{"compound": "CaRh2P2", "space_group": "P-3m1", "method": "DFT-r2SCAN", "DOS at EF [per eV per atom]": 0.53}
{"compound": "lanthanum bromide (10-10)/Cs2PtC2(10-10) heterojunction", "method": "r²SCAN+rVV10 with HSE06 band edges", "valence band offset Ev(film) − Ev(substrate) [eV]": -3.62, "conduction band offset Ec(film) − Ec(substrate) [eV]": -0.73}
{"compound": "MgPb3Se2Te2", "space_group": "Cmm2", "method": "r²SCAN0", "calculated minimum direct band gap [eV]": 1.812, "median photon energy of the optical transitions [eV]": 3.940}
{"compound": "BaSr2CdO4", "space_group": "Cmcm", "method": "DFT-r2SCAN", "electron density-of-states effective mass [m_0]": 0.45, "conduction-band effective DOS at 300 K [per cm³]": 7.5e+18, "splitting between the lowest and second-lowest conduction bands [eV]": 0.68, "hole eff. mass [m_0]": 7.8, "hole density-of-states effective mass [m_0]": 12, "effective DOS Nv (T = 300 K) [per cm³]": 1.1e+21}
{"compound": "Hf2VCr3", "space_group": "R-3m", "method": "DFT-r2SCAN", "R(450 nm) [%]": 58, "R(550 nm) [%]": 61, "R(633 nm) [%]": 64, "R(650 nm) [%]": 64}
{"compound": "SrErAl3SiO3N4", "space_group": "P63mc", "method": "GW (G0W0 from r²SCAN)", "remark": "4f levels left out", "calculated bandgap [eV]": 4.34}
{"compound": "ilmenite-type ZnTiO3", "space_group": "R-3", "system": "Zn vacancy, in the growth that favours it most", "method": "r²SCAN with HSE06 band edges", "remark": "further charges may be stable", "formation energy at the VBM for charge state +3 [eV]": 0.79, "formation energy at the VBM for charge state +2 [eV]": 1.72, "formation energy at the VBM for charge state +1 [eV]": 3.04, "formation energy at the VBM for charge state 0 [eV]": 4.31, "formation energy at the VBM for charge state -2 [eV]": 6.08}
{"compound": "double perovskite Sm2NiMnO6", "system": "temp. 300 K", "method": "r²SCAN+U", "frequency at which the normalised accumulated lattice thermal conductivity for 100 nm crystallites reaches 50% [cm⁻¹]": 73, "frequency at which the normalised accumulated lattice thermal conductivity for 100 nm crystallites reaches 90% [cm⁻¹]": 230}
{"compound": "SiAsTe3", "space_group": "R-3", "system": "Se on Te's site, in the growth that favours it most", "method": "r²SCAN+rVV10 with HSE06 band edges", "defect formation enthalpy with the Fermi energy at midgap [eV]": 0.33}
{"compound": "TlGeS", "space_group": "R-3m", "method": "HSE06 with spin-orbit coupling", "E_inv (HSE06, negative for inverted bands) [eV]": -0.14}
{"compound": "V3Mn8Al", "space_group": "P3m1", "method": "DFT-r2SCAN", "magnetization M [μ_B/atom]": 0.22}
{"compound": "IrAs3", "space_group": "Im-3", "method": "DFT-r2SCAN", "F_vib(50 K) [meV per atom]": 37, "F_vib(100 K) [meV per atom]": 35, "F_vib(200 K) [meV per atom]": 20, "F_vib(298 K) [meV per atom]": -5, "F_vib(600 K) [meV per atom]": -123, "F_vib(1000 K) [meV per atom]": -339}
{"compound": "TlLaTiO4", "space_group": "P4/nmm", "method": "r²SCAN+rVV10", "⟨V_Bader⟩(Tl) [Å³]": 26.6, "⟨V_Bader⟩(La) [Å³]": 17.4, "⟨V_Bader⟩(Ti) [Å³]": 7.1, "⟨V_Bader⟩(O) [Å³]": 13.2}
{"compound": "BaNiGe (101)", "space_group": "Pnma", "system": "terminated by Ba over BaGe", "method": "DFT-r2SCAN", "work function φ [eV]": 1.88}
{"compound": "CaPt(PO4)2", "space_group": "P-3", "method": "DFT-r2SCAN", "calculated smallest direct gap [eV]": 3.10, "calculated band gap including spin-orbit coupling [eV]": 2.95}
{"compound": "MgSnN2", "space_group": "R-3m", "method": "Boltzmann equation in r²SCAN+rVV10", "coherence fraction κC/(κP + κC) at 300 K from r2SCAN BTE calculations [%]": 1.31, "lattice thermal conductivity anisotropy ratio κ_max/κ_min at 300 K (BTE, r2SCAN)": 1.30, "r2SCAN BTE phonon thermal conductivity κph in the direction of poorest heat conduction at 300 K [W/m·K]": 16.05, "average phonon linewidth-to-frequency ratio at 300 K from the Boltzmann transport equation with r2SCAN [%]": 1.87, "direction-averaged lattice thermal conductivity κL at 300 K from dispersion-corrected r2SCAN [W/m·K]": 19.2}
{"compound": "TiVF6", "space_group": "R-3", "method": "r²SCAN+U", "convex hull distance ΔE_hull [meV per atom]": 0.0, "calculated density [g/cm³]": 3.19}
{"compound": "shcherbinaite (V2O5)", "system": "Li at an interstitial site", "method": "r²SCAN+rVV10 with HSE06 band edges", "remark": "further charges may be stable", "zero-phonon transition energy for hole capture by the q = 0 defect [eV]": 2.85, "reorganisation energy λ for hole capture by a centre of charge 0 [eV]": 0.39, "mean phonon energy of the q → q + 1 hole-capture transition with q = 0 [meV]": 80, "lower bound to the Huang-Rhys S factor for hole capture at a centre in charge state 0": 4.8, "classical nonradiative hole-trapping barrier (defect charge 0 before capture) [eV]": 3.93, "luminescence band maximum for radiative capture of a hole by the defect with charge 0 [eV]": 2.46}
{"compound": "Ga2Se3", "space_group": "I41md", "method": "r²SCAN+rVV10", "gallium phonon band centre [cm⁻¹]": 178, "selenium phonon band centre [cm⁻¹]": 148}
{"compound": "RbBrCl2", "space_group": "R-3m", "method": "r²SCAN+rVV10", "linear pressure coefficient of Eg [meV/GPa]": -42.5, "calculated bandgap volume deformation potential αV [eV]": 0.73, "calculated volume deformation potential of the minimum direct band gap [eV]": 0.30, "bulk modulus B [GPa]": 17.1}
{"compound": "Mg2ScCrO6", "space_group": "C2/m", "method": "DFT-PBEsol", "E_form [eV/atom]": -2.54}
{"compound": "MoN2F5", "space_group": "Immm", "method": "r²SCAN+U+rVV10", "ratio of bulk modulus to shear modulus": 1.73, "longitudinal sound velocity [km s⁻¹]": 3.36, "shear wave velocity [km s⁻¹]": 1.92, "mean sound speed [km s⁻¹]": 2.14, "Debye temperature [K]": 252, "minimum lattice thermal conductivity [W/m·K]": 0.63}
{"compound": "NaY3GeS3 (310)", "space_group": "I4132", "method": "DFT-r2SCAN", "surface energy [J m-2]": 0.77}
{"compound": "PrIn2Cl5", "space_group": "Pnma", "method": "r²SCAN+rVV10", "hole effective mass along the b axis [m_0]": 0.35, "mh* (∥ a) [m_0]": 0.89, "m*h,∥c [m_0]": 0.94}
{"compound": "Cu6AuZn12", "space_group": "R-3", "method": "DFT-r2SCAN", "imaginary part of the interband dielectric function at 0.5 eV": 60, "imaginary part of the interband dielectric function at 0.75 eV": 15, "imaginary part of the interband dielectric function at 1 eV": 7.5, "imaginary part of the interband dielectric function at 1.25 eV": 6.2, "imaginary part of the interband dielectric function at 1.5 eV": 14, "imaginary part of the interband dielectric function at 2 eV": 18}
{"compound": "Tb2ReB6", "space_group": "Pbam", "method": "DFT-r2SCAN", "mean atomic volume [Å^3/atom]": 10.9}
{"compound": "Ti2ZrMoSe8", "space_group": "C2/m", "system": "freestanding sheet, 2 ML", "method": "rVV10", "work function φ [eV]": 5.44}
{"compound": "lead selenide (100)/calcium oxide (100) heterojunction, fit 2", "method": "r²SCAN+rVV10 with HSE06 band edges", "valence band offset Ev(film) − Ev(substrate) [eV]": 1.68, "conduction band offset Ec(film) − Ec(substrate) [eV]": -3.32}
{"compound": "CuMg2InS4", "space_group": "I-42m", "system": "electrons", "method": "r²SCAN + SOC", "Seebeck coefficient at 900 K and a carrier concentration of 1e+18 cm⁻³ [μV K⁻¹]": -458, "Seebeck coefficient at 900 K and a carrier concentration of 1e+19 cm⁻³ [μV K⁻¹]": -265, "Seebeck coefficient at 900 K and a carrier concentration of 1e+20 cm⁻³ [μV K⁻¹]": -107}
{"compound": "Cu2CdSiTeSe3", "space_group": "Cm", "method": "ensemble Monte Carlo (on r²SCAN's valleys corrected by HSE06)", "electron drift velocity at 100 kV/cm [10⁷ cm/s]": 0.71}
{"compound": "ordered Cs0.5K0.5InO", "space_group": "Cm", "system": "+1.2% [001]/[010] shear strain", "method": "DFT-r2SCAN", "lowest optical-branch frequency at the BZ center (negative for an imaginary mode) [cm⁻¹]": 54.22}
{"compound": "BaSrPb", "space_group": "F-43m", "method": "DFT-HSE06", "calculated minimum direct band gap [eV]": 0.683, "harmonic average of the effective mass of holes over crystal directions [m_0]": 0.511}